DFT results

[r2SCAN meta-GGA] Hf2CoAs in P21/m: ΔE_hull = 23 meV atom⁻¹, cohesive energy (E_coh) = 5.84 eV atom⁻¹, electronic density of states at the Fermi level N(EF) = 0.51 per eV per atom, unenhanced Sommerfeld coefficient γ = 4.84 mJ/(mol K²), calculated density = 11.91 g/cm3, formation energy E_f calculated with spin–orbit coupling (SOC) = -0.761 eV atom⁻¹
[r²SCAN+U] Cs3KPu2Br9 in P-1: ΔE_hull = 6 meV atom⁻¹, electronic density of states at the Fermi level N(EF) = 0.47 per eV per atom, unenhanced Sommerfeld coefficient γ = 16.5 mJ/(mol K²), calculated density = 4.33 g/cm3, density of states at the Fermi level with spin-orbit coupling = 0.53 per eV per atom
[r2SCAN meta-GGA] Pd₃NbMg₂ in P4/mmm, tetragonal: ΔE_hull = 36 meV atom⁻¹, cohesive energy (E_coh) = 4.25 eV atom⁻¹, electronic density of states at the Fermi level N(EF) = 0.38 per eV per atom, unenhanced Sommerfeld coefficient γ = 5.40 mJ/(mol K²), calculated density = 8.10 g/cm3
[r2SCAN meta-GGA] Co₅Ti₇Zr in Imm2, orthorhombic: ΔE_hull = 147 meV atom⁻¹, cohesive energy (E_coh) = 4.94 eV atom⁻¹, electronic density of states at the Fermi level N(EF) = 1.04 per eV per atom, unenhanced Sommerfeld coefficient γ = 31.7 mJ/(mol K²), calculated density = 6.31 g/cm3
[r2SCAN meta-GGA] ScPd2Si2 in I4/mmm: ΔE_hull = 0.0 meV atom⁻¹, cohesive energy (E_coh) = 5.16 eV atom⁻¹, electronic density of states at the Fermi level N(EF) = 0.51 per eV per atom, unenhanced Sommerfeld coefficient γ = 6.00 mJ/(mol K²), calculated density = 6.52 g/cm3
[r2SCAN meta-GGA] Al₃IrSc₆ in P2₁/m, monoclinic: ΔE_hull = 47 meV atom⁻¹, cohesive energy (E_coh) = 4.74 eV atom⁻¹, electronic density of states at the Fermi level N(EF) = 0.59 per eV per atom, unenhanced Sommerfeld coefficient γ = 13.9 mJ/(mol K²), calculated density = 4.56 g/cm3, formation energy E_f calculated with spin–orbit coupling (SOC) = -0.529 eV atom⁻¹
[r2SCAN meta-GGA] Mo₅V₆Ge in Immm, orthorhombic: ΔE_hull = 44 meV atom⁻¹, cohesive energy (E_coh) = 5.18 eV atom⁻¹, electronic density of states at the Fermi level N(EF) = 0.61 per eV per atom, unenhanced Sommerfeld coefficient γ = 17.4 mJ/(mol K²), calculated density = 8.35 g/cm3
[r2SCAN meta-GGA] CeOs2B2 in Fddd: ΔE_hull = 0.0 meV atom⁻¹, cohesive energy (E_coh) = 7.05 eV atom⁻¹, electronic density of states at the Fermi level N(EF) = 0.89 per eV per atom, unenhanced Sommerfeld coefficient γ = 10.50 mJ/(mol K²), calculated density = 12.07 g/cm3, formation energy E_f calculated with spin–orbit coupling (SOC) = -0.527 eV atom⁻¹
[r2SCAN meta-GGA] Co₄MnGe₆ in I4̄2m, tetragonal: ΔE_hull = 66 meV atom⁻¹, cohesive energy (E_coh) = 4.20 eV atom⁻¹, electronic density of states at the Fermi level N(EF) = 0.28 per eV per atom, unenhanced Sommerfeld coefficient γ = 7.3 mJ/(mol K²), calculated density = 7.61 g/cm3
[r2SCAN meta-GGA] SnInNa in P6₃mc, hexagonal: ΔE_hull = 0.0 meV atom⁻¹, cohesive energy (E_coh) = 2.53 eV atom⁻¹, electronic density of states at the Fermi level N(EF) = 0.07 per eV per atom, unenhanced Sommerfeld coefficient γ = 0.51 mJ/(mol K²), calculated density = 5.29 g/cm3, formation energy E_f calculated with spin–orbit coupling (SOC) = -0.291 eV atom⁻¹
[r2SCAN meta-GGA] Cu₄PdPa in F4̄3m, cubic: ΔE_hull = 0.0 meV atom⁻¹, cohesive energy (E_coh) = 4.61 eV atom⁻¹, electronic density of states at the Fermi level N(EF) = 0.63 per eV per atom, unenhanced Sommerfeld coefficient γ = 8.94 mJ/(mol K²), calculated density = 11.36 g/cm3, formation energy E_f calculated with spin–orbit coupling (SOC) = -0.293 eV atom⁻¹
[r2SCAN meta-GGA] Ni2GaAl in Fm-3m: ΔE_hull = 18 meV atom⁻¹, cohesive energy (E_coh) = 4.46 eV atom⁻¹, electronic density of states at the Fermi level N(EF) = 0.41 per eV per atom, unenhanced Sommerfeld coefficient γ = 3.84 mJ/(mol K²), calculated density = 7.53 g/cm3
[r2SCAN meta-GGA] Ru₂VSc in P4/mmm, tetragonal: ΔE_hull = 0.0 meV atom⁻¹, cohesive energy (E_coh) = 5.84 eV atom⁻¹, electronic density of states at the Fermi level N(EF) = 0.29 per eV per atom, unenhanced Sommerfeld coefficient γ = 2.72 mJ/(mol K²), calculated density = 8.38 g/cm3
[r²SCAN+rVV10] Sm₂Ce₂C₂I₂Br₃ in C2/m, monoclinic: ΔE_hull = 0.0 meV atom⁻¹, electronic density of states at the Fermi level N(EF) = 0.18 per eV per atom, unenhanced Sommerfeld coefficient γ = 4.7 mJ/(mol K²), calculated density = 5.85 g/cm3, M_tot (excl. Sm 4f) = 2.14 μB per formula unit, formation energy E_f calculated with spin–orbit coupling (SOC) = -1.490 eV atom⁻¹
[r2SCAN meta-GGA] PdRh₉Nb₂ in P4/mmm, tetragonal: ΔE_hull = 31 meV atom⁻¹, cohesive energy (E_coh) = 5.85 eV atom⁻¹, electronic density of states at the Fermi level N(EF) = 0.77 per eV per atom, unenhanced Sommerfeld coefficient γ = 21.8 mJ/(mol K²), calculated density = 11.76 g/cm3
[r2SCAN meta-GGA] SrLaRu2O6 in Pmn21: ΔE_hull = 16 meV atom⁻¹, cohesive energy (E_coh) = 5.76 eV atom⁻¹, electronic density of states at the Fermi level N(EF) = 0.34 per eV per atom, unenhanced Sommerfeld coefficient γ = 7.9 mJ/(mol K²), calculated density = 7.08 g/cm3